compound  space group  system  method  theoretical band-gap energy [eV]  lab value
Ag1 Ca6 Pt5  Cmmm  (010) surface, 22.0 Å film  HISS  0.00  -
C2H2N6O4  P21/c  at 3 GPa  DFT (LDA)  2.67  -
Ce1 Cl6 Na1 Rb2  Fm-3m  -  hybrid DFT (HSE06)  4.72  -
Br4 Cd1 Sn1  C2/m  -  r2SCAN+rVV10  2.41  -
Y2ZrO5  P21/c  -  hybrid DFT (HSE06)  5.53  -
Ni1 Pt3 Sb4 Sr2  P-4m2  -  hybrid DFT (HSE06)  0.00  -
alpha-MnTe  P63/mmc  -  r2SCAN+rVV10  0.74  band gap 1.3 eV (NiAs type, bulk crystal)
Ir1 Nb1 Ni1 Ru1  Pmmm  -  DFT (r2SCAN)  0.00  -